Simulation summary

Q: What does DFT-r2SCAN give for a hcp nickel(10$\bar{1}$0) slab (top layer Ni, then Ni)?
A: The sphere-integrated magnetisation of the outermost nickel atoms is 0.93 Bohr magnetons.

Task: estimate the r2SCAN+rVV10 result for the (001) surface of KGdGeS4 [P21] (ending in K over S).
Answer: sphere-integrated magnetisation of the outermost gadolinium atoms 6.98 Bohr magnetons

Task: estimate the r2SCAN+rVV10 result for a C$_{4}$H$_{8}$Cl$_{2}$NpO$_{3}$(110) slab [C2/c] (top layer H (out of HC), then H, C, a half layer of H, a half layer of C, a half layer of H, C, O, C (out of HC) and O).
Answer: sphere-integrated magnetisation of the outermost neptunium atoms 0.79 Bohr magnetons

Q: What does DFT-r2SCAN give for a bcc iron(100) slab [Im$\bar{3}$m] (top layer Fe, then Fe)?
A: The sphere-integrated magnetisation of the outermost iron atoms is 3.18 Bohr magnetons.

Task: estimate the r2SCAN+U result for a PbFe$_{2}$(AsO$_{4}$)$_{2}$(OH)$_{2}$(20$\bar{1}$) slab [C2/m] (top layer O, then O, As, H and O).
Answer: sphere-integrated magnetisation of the outermost iron atoms 3.99 Bohr magnetons

Q: What does DFT-r2SCAN give for the (10-10) surface of MnRhAs [P-62m] (ending in Mn over As)?
A: The sphere-integrated magnetisation of the outermost manganese atoms is 4.05 Bohr magnetons.

Q: What does DFT-r2SCAN give for a GdBi$_{2}$O$_{4}$I(102) slab [P4/mmm] (top layer O, then O and GdBi$_{2}$I)?
A: The sphere-integrated magnetisation of the outermost gadolinium atoms is 6.86 Bohr magnetons.

Q: What does DFT-r2SCAN give for a Heusler Ni$_{2}$MnAl(111) slab (top layer a half layer of Mn, then Ni)?
A: The sphere-integrated magnetisation of the outermost manganese atoms is 4.00 Bohr magnetons and the sphere-integrated magnetisation of the outermost nickel atoms is 0.42 Bohr magnetons.

Q: What does r2SCAN+U give for an orthorhombic thulium orthoferrite(121) slab (top layer O, then 2 O, O and O) (remark: 4f moments left out)?
A: The sphere-integrated magnetisation of the outermost iron atoms is 3.75 Bohr magnetons.